DFT results

Rb4VSe4 [P42/nmc] | r²SCAN+rVV10 | ΔE_hull: 0.0 meV atom⁻¹ | cohesive energy (E_coh): 3.38 eV per atom | crystallographic density Dx: 3.68 g/cc
Y10In3Te3 [P-62m] | r²SCAN | 4d-projected electron count per Y site in the occupied bands: 2.1 | centroid of the occupied Y 4d PDOS (EF = 0): -1.74 eV | 5s-projected electron count per In site in the occupied bands: 1.2 | centroid of the occupied In 5s PDOS (EF = 0): -5.65 eV | 5p-projected electron count per In site in the occupied bands: 2.7 | centroid of the occupied In 5p PDOS (EF = 0): -1.47 eV
Ti2MoAu intermetallic [P4/mmm, no. 123] | HSEsol | computed E_gap: 0.00 eV
Y2Ir2Cu intermetallic [Immm, no. 71] | PBEsol+SOC | DOS near EF (about ±0.2 eV): 0.640 states/eV per atom
NiPd3Si4 [P21/m], dilute Au solute | r²SCAN (remark: it replaces Ni) | enthalpy of dissolution per solute atom at saturation: 0.50 eV | ΔV on adding the solute: 8.7 Å³ per solute atom
CuBSeS [I212121] | DD-RSH-CAM with spin-orbit coupling | offset of the lowest direct gap above the band gap calculated with DD-RSH-CAM: 0.01 eV
YSc2Zr [Amm2] | r²SCAN | ρλ figure of merit along the worst transport axis: 34.0 ×10⁻¹⁶ Ω m²
manganese iron silicide Mn2FeSi [F-43m, no. 216], (1 1 0) facet, terminated by Mn2FeSi over Mn2FeSi | r²SCAN | site-projected magnetic moment of the outermost Mn atoms: 3.50 Bohr magnetons | site-projected magnetic moment of the outermost Fe atoms: 1.90 Bohr magnetons
BaNbO2N [P4/mmm, no. 123] | r²SCAN + spin-orbit coupling | magnitude of the valence-band spin splitting: 0.00 meV | valence-band spin-splitting coefficient α: 0.00 eV Å | SOC-induced conduction-band spin splitting: 0.00 meV | spin-splitting coefficient αCB: 0.00 eV Å
KIO3 (potassium iodate) [R3, no. 146] | r²SCAN shifted to the HSE06 gap | threshold energy for direct absorption of 1 per micrometer: 4.13 eV | computed absorption edge offset above Eg: 0.00 eV | threshold energy for direct absorption of 10 per micrometer: 4.55 eV | direct absorption coefficient at 589 nm: 0.00 per μm | photovoltaic efficiency limit of a 0.5 μm film from direct optical transitions: 0.0 %
tin sulfide Sn3S4 [R-3m, no. 166] | r²SCAN+rVV10 | 5s-projected electron count per Sn site in the occupied bands: 1.6 | centroid of the occupied Sn 5s PDOS (EF = 0): -6.40 eV | 5p-projected electron count per Sn site in the occupied bands: 1.8 | 3p-projected electron count per S site in the occupied bands: 4.5 | centroid of the occupied S 3p PDOS (EF = 0): -3.78 eV
TlAlPo2 [I4/mcm], +4.5% biaxial strain in the (001) plane, other dimensions held | r²SCAN | computed minimum direct band gap: 0.490 eV
NiPt7 intermetallic [P-43m, no. 215] | r²SCAN | computed E_gap: 0.00 eV
La4GeSb2 [I-42d, no. 122] | r²SCAN+rVV10 | hydrostatic bulk modulus: 50.7 GPa
Cs(HF)(H2PO4) [Pbca, no. 61] | r²SCAN | ΔE_hull: 0.0 meV atom⁻¹ | cohesive energy (E_coh): 4.26 eV per atom | crystallographic density Dx: 3.00 g/cc
TeO2 [C2/c], Sn on Te's site | r²SCAN+rVV10 with HSE06 band edges (remark: further charges may be stable) | (0/-1) thermodynamic transition level above the valence band edge: 1.81 eV | (0/-1) thermodynamic transition level below the conduction band edge: 1.96 eV | (-1/-2) thermodynamic transition level above the valence band edge: 2.35 eV | (-1/-2) thermodynamic transition level below the conduction band edge: 1.42 eV
C14H18BrF2NO3 [P21, no. 4] | r²SCAN+rVV10 | unsigned quadrupole coupling constant (QCC) of Br: 576 MHz | highest ν_NQR(Br): 288 MHz
CaPtCuGa2 intermetallic [I-4m2, no. 119], (1 0 0) facet, 6.2 Å thin film | GGA-PBEsol | surface energy γ: 1.10 J/m²
a-Ta2O5–Ga2O3 (79 mol% Ta2O5, 21 mol% Ga2O3) | r²SCAN (remark: a learned potential made the glass) | static dielectric constant: 16.6
YMo4Ge2 [Pnnm], (110) surface | RPBE | E_ads(N) from RPBE: -1.37 eV
WAl5 intermetallic [P6322, no. 182] | r²SCAN | NN Al–Al separation: 2.73 Å | dNN(W–Al): 2.73 Å
PtCd4 intermetallic [Ccce, no. 68] | GGA-PBEsol | DOS near EF (about ±0.2 eV): 0.408 states/eV per atom
V2Rh3 intermetallic [Immm, no. 71] | r²SCAN (remark: without LO-TO splitting) | highest optical phonon frequency at Γ: 271 cm-1
magnesium lead tin telluride MgPbSn2Te4 [P2/m, no. 10] | GW (G₀W₀@r²SCAN) | computed E_gap: 0.39 eV
Sn3Ge7Si2 [Cm], +2% biaxial strain in the (010) plane, other dimensions held | r²SCAN | computed E_gap: 0.00 eV
LaPdPt4 intermetallic [F-43m, no. 216] | r²SCAN | La-5d N(EF) per eV per La atom: 0.38 | La-4f N(EF) per eV per La atom: 0.024 | Pd-4d N(EF) per eV per Pd atom: 0.18 | Pt-5d N(EF) per eV per Pt atom: 0.34
rubidium vanadium fluoride Rb3VF6 [C2/m, no. 12] | HSE | size of the largest magnetic moment inside any vanadium atomic sphere: 1.55 Bohr magnetons
CaIn2B2O7 [R32, no. 155], under 2 GPa | GGA-PBEsol | lowest zone-center optical phonon frequency (negative if imaginary): -112.7 cm-1 | mean clamped-ion dielectric constant: 2.925 | mean long-wavelength refractive index: 1.710 | signed birefringence (nε − nω): -0.028
Ta2GaC MAX phase [P63/mmc] | r²SCAN+rVV10 | elongation ratio of the Wulff shape: 1.2 | Wulff shape flatness: 1 | Wulff area fraction of the main facet family: 47 % | ⟨γ⟩_Wulff: 2.63 J/m² | nanoparticle formation energy (size 5 nm): -0.300 eV per atom | Wulff shape sphericity Ψ: 0.94
Sc2Ru3Ga3 intermetallic [Pmmm, no. 47] | r²SCAN | reflectivity at 450 nm: 49 % | reflectivity at 550 nm: 48 % | reflectivity at 633 nm: 54 % | reflectivity at 650 nm: 54 %
K3NaNp2Se6 [C2/m] | r²SCAN+rVV10 | computed E_gap: 1.14 eV
Hf2MoRu intermetallic [P4/mmm, no. 123] | r²SCAN | bare Drude plasma energy: 6.43 eV | unscreened plasma energy (minimum over polarisation directions): 5.96 eV | position of the lowest plasmon resonance: 15.32 eV | plasmonic figure of merit −ε′/ε″ at 633 nm: 0.15 | fraction of incident sunlight absorbed by an opaque specimen: 39 % | luminous transmittance of a 10 nm thick film: 26 %